{"compound": "amorphous Ge13Se50Te37", "method": "r²SCAN+rVV10", "remark": "a learned potential made the glass", "density [g/cm³]": 4.88}
{"compound": "Ti2VGe (titanium vanadium germanide)", "space_group": "No. 123", "method": "r2SCAN", "density [g/cm³]": 5.87}